Calculated properties

antiferrodistortive europium titanium oxide by r2SCAN => λ at the reflectance dip 600 nm, reflectivity at the dip wavelength 7 %